Computed values

Task: estimate the DFT-r2SCAN result for Au2Pd6Fe [C2/m].
Answer: d ln M/d ln V 0.06 and hydrostatic bulk modulus 177 GPa

Task: estimate the DFT-HSE06 result for Cs2YbIBrCl2 [I4mm].
Answer: calculated minimum direct band gap 3.15 eV, calculated band-gap energy (incl. SOC) 2.52 eV and calculated minimum direct band gap with spin-orbit coupling 2.52 eV

Task: estimate the r²SCAN+rVV10 result for AlInTe3 [Cc].
Answer: effective mass of electrons 0.30 m_0

Task: estimate the r²SCAN+U result for MoBaOF4 [Pbcm].
Answer: effective mass of electrons 3.50 m_0

Q: What does DFT-HSE06 give for MoRu3Si4 [R3]?
A: The E_form is -0.67 eV per atom.

Task: estimate the DFT-r2SCAN result for Sc6SbO12 [R-3].
Answer: root-mean-square displacement of scandium along the c axis at 298 K 0.075 Å, √⟨u_⊥c²⟩ of Sc at 298 K 0.080 Å, root-mean-square displacement of antimony along the c axis at 298 K 0.057 Å, √⟨u_⊥c²⟩ of Sb at 298 K 0.055 Å, root-mean-square displacement of oxygen along the c axis at 298 K 0.080 Å and √⟨u_⊥c²⟩ of O at 298 K 0.086 Å

Q: What does r²SCAN with HSE06 band edges give for N_O in Sr6ScAlB6O18 [R-3] (18f site at (0.03, 0.88, 0.14))?
A: The trap level Et − Ev (1+/0) is 0.80 eV, the trap depth Ec − Et (1+/0) is 6.10 eV, the trap level Et − Ev (0/1-) is 2.85 eV and the trap depth Ec − Et (0/1-) is 4.04 eV.

Task: estimate the DFT-r2SCAN result for Ag2GeO3 [P212121] (remark: signs depend on the cell's orientation).
Answer: piezoelectric coefficient d14 0.6 pC/N, piezoelectric coefficient d25 -5.0 pC/N and piezoelectric coefficient d36 10.1 pC/N

Task: estimate the HSE06 + SOC result for free holes in GaIrTiMg [F-43m].
Answer: thermopower at 900 K for a doping level of 1e+18 cm⁻³ 783 uV/K, thermopower at 900 K for a doping level of 1e+19 cm⁻³ 590 uV/K, thermopower at 900 K for a doping level of 1e+20 cm⁻³ 394 uV/K and thermopower at 900 K for a doping level of 1e+21 cm⁻³ 217 uV/K

Task: estimate the DFT-r2SCAN result for Al5Sc4Y [P4/mmm].
Answer: Y 4d PDOS at EF (states/eV/Y atom) 0.45, Sc 3d PDOS at EF (states/eV/Sc atom) 0.55 and Al 3p PDOS at EF (states/eV/Al atom) 0.12

Q: What does r²SCAN with HSE06 band edges give for F on O's site in Zn2SiO4 [I-42d] (in the growth that favours it most) (remark: further charges may be stable)?
A: The energy of defect formation with the Fermi level at the gap centre is -0.11 eV.

Q: What does r²SCAN+rVV10 with HSE06 band edges give for Au(100)/MgAl2O4(100), fit 3 (remark: this method failed a lab check: a barrier's change between two metals on one substrate)?
A: The electron Schottky barrier is 3.38 eV and the hole Schottky barrier is 3.89 eV.

Q: What does DFT-r2SCAN give for AlRhRuV [F-43m]?
A: The net magnetic moment μ is 0.25 μB per atom.

Q: What does PET-OMat-S (machine-learned potential) give for RhCu5 [Amm2]?
A: The mean atomic volume is 12.3 Å3/atom.

Q: What does DFT-PBEsol give for a (001)-oriented Rh8Ir surface [I4/mmm] (3.8 Å slab)?
A: The surface energy is 2.91 J/m².

Task: estimate the r²SCAN+rVV10 result for SnZnCu2Te2Se2 [P1].
Answer: net magnetic moment μ 0.00 μB per atom

Task: estimate the r²SCAN+U result for wurtzite CoO [P6_3mc] (T/K = 300).
Answer: median phonon MFP for thermal transport 75 nm, median vg of heat-carrying phonons 2.6 km/s and median lifetime of heat-carrying phonons 25 ps

Task: estimate the DFT-HSE06 result for GaCdCrF6 [P312].
Answer: minimum optical phonon frequency ω_min at the Γ point (imaginary modes negative) 53.77 cm^-1

Task: estimate the DFT-r2SCAN result for EuBaF5 [C2/c].
Answer: ΔE_hull 0.0 meV per atom, cohesion energy 5.33 eV per atom and ρ 5.87 g/cm³

Q: What does GAM give for MgSe [P42/mnm] (+0.8% biaxial strain in the (100) plane) (remark: without LO-TO splitting)?
A: The highest-frequency Γ mode without LO–TO splitting is 313 cm^-1.

Task: estimate the DFT-r2SCAN result for NiCuSe4 [C2/m].
Answer: maximum ρλ over the transport axes 24.2 ×10⁻¹⁶ Ω m²

Q: What does DFT-r2SCAN give for AgNi2Sc6 [Immm]?
A: The density of states at the Fermi level is 1.09 per eV per atom.

Q: What does DFT-r2SCAN give for TiSc4N5 [I4/mmm]?
A: The maximum phonon frequency is 674 cm^-1, the average phonon frequency is 387 cm^-1, the equivalent Debye temperature for the first phonon frequency moment is 742 K, the largest gap in the phonon spectrum is 0 cm^-1, the zero-point energy correction is 71.9 meV per atom and the mass-specific isochoric heat capacity at 298 K is 0.624 J g⁻¹ K⁻¹.

Q: What does r²SCAN+rVV10 give for Sr6P3N [R-3]?
A: The mean atomic volume is 31.2 Å3/atom.